First-principles data

corundum (Al2O3), aluminum vacancy; r2SCAN (remark: the host may rearrange around v_Al(+1); v_Al can rearrange into a lower defect); (+1/0) defect level above the top of the valence band: 0.30 eV
SiP2O7 (space group P63/m), Si vacancy; r2SCAN with HSE06 band edges; (-3/-4) defect level above the top of the valence band: 5.59 eV; (-3/-4) defect level below the bottom of the conduction band: 2.60 eV
K2TeO3 (space group P-3, no. 147), substitutional neodymium on the tellurium site; DD-RSH-CAM (remark: 4f levels left out); (+1/0) defect level above the top of the valence band: 3.74 eV; (+1/0) defect level below the bottom of the conduction band: 3.06 eV; (0/-1) defect level above the top of the valence band: 4.21 eV; (0/-1) defect level below the bottom of the conduction band: 2.59 eV
SrGeTeO6 (space group P312), Ge on Te's site; DD-RSH-CAM; (-1/-2) defect level above the top of the valence band: 4.06 eV; (-1/-2) defect level below the bottom of the conduction band: 3.12 eV
Y5ScN6 (space group C2/m, no. 12), native yttrium interstitial; DD-RSH-CAM (remark: further charges may be stable); (+3/+2) defect level above the top of the valence band: 1.07 eV; (+3/+2) defect level below the bottom of the conduction band: 0.00 eV; (+2/+1) defect level above the top of the valence band: 1.07 eV; (+2/+1) defect level below the bottom of the conduction band: 0.00 eV; (+1/0) defect level above the top of the valence band: 1.07 eV; (+1/0) defect level below the bottom of the conduction band: 0.00 eV
Hf2TiS6 (space group C2/m, no. 12), substitutional chlorine on the sulfur site, Wyckoff site 4i, x = 0.37, y = 0, z = 0.98; HSE06 (remark: further charges may be stable); (+1/0) defect level above the top of the valence band: 0.93 eV; (+1/0) defect level below the bottom of the conduction band: 0.37 eV
Ba2Bi2O7 (space group Imma, no. 74), substitutional chlorine on the oxygen site, crystallographic site 4e, x/a = 0, y/b = 0.25, z/c = 0.85; r2SCAN with HSE06 band edges (remark: further charges may be stable); (+1/0) defect level above the top of the valence band: 1.42 eV; (+1/0) defect level below the bottom of the conduction band: 0.01 eV
zinc-blende SiGe, substitutional antimony on the silicon site complexed with oxygen in an interstitial position, modeled as an ordered alloy; r2SCAN; (+1/-1) defect level above the top of the valence band: 0.78 eV
Y3Cu3Sb4 (space group I-43d, no. 220), copper vacancy; r2SCAN with HSE06 band edges; (0/-1) defect level above the top of the valence band: 0.01 eV; (0/-1) defect level below the bottom of the conduction band: 0.61 eV
tetragonal PbTeO3, native oxygen interstitial; HSE06; (+2/0) defect level above the top of the valence band: 0.66 eV; (+2/0) defect level below the bottom of the conduction band: 3.17 eV; (0/-2) defect level above the top of the valence band: 2.35 eV; (0/-2) defect level below the bottom of the conduction band: 1.47 eV
hexagonal Mg3BN3, substitutional gadolinium on the magnesium site, Wyckoff site 2b, x = 0, y = 0, z = 0.25; HSE06 (remark: 4f levels left out); (+1/0) defect level above the top of the valence band: 2.46 eV; (+1/0) defect level below the bottom of the conduction band: 0.07 eV
BaGeO3 (space group P212121), K on Ba's site; r2SCAN with HSE06 band edges; (0/-1) defect level above the top of the valence band: 1.51 eV; (0/-1) defect level below the bottom of the conduction band: 3.97 eV
Na5Pr4Si4O16F (space group I-4, no. 82), oxygen vacancy, at (x, y, z) = (0.2, 0.77, 0.05), Wyckoff 8g; r2SCAN with HSE06 band edges (remark: further charges may be stable; 4f levels left out); (+2/0) defect level above the top of the valence band: 3.70 eV; (+2/0) defect level below the bottom of the conduction band: 2.54 eV
Sr2Bi2O2S3 (space group C2/m, no. 12), sulfur vacancy, Wyckoff site 4i, x = 0.37, y = 0, z = 0.29; DD-RSH-CAM (remark: further charges may be stable); (+2/0) defect level above the top of the valence band: 1.40 eV; (+2/0) defect level below the bottom of the conduction band: 0.86 eV; (0/-2) defect level above the top of the valence band: 1.88 eV; (0/-2) defect level below the bottom of the conduction band: 0.38 eV
chalcopyrite AgInTe2, native tellurium interstitial; DD-RSH-CAM; (+1/0) defect level above the top of the valence band: 0.20 eV; (+1/0) defect level below the bottom of the conduction band: 1.06 eV
columbite-type ZnV2O6, native vanadium interstitial; HSE06 (remark: further charges may be stable); (+5/+4) defect level above the top of the valence band: 1.64 eV; (+5/+4) defect level below the bottom of the conduction band: 1.86 eV; (+4/+2) defect level above the top of the valence band: 2.22 eV; (+4/+2) defect level below the bottom of the conduction band: 1.29 eV; (+2/-1) defect level above the top of the valence band: 2.34 eV; (+2/-1) defect level below the bottom of the conduction band: 1.16 eV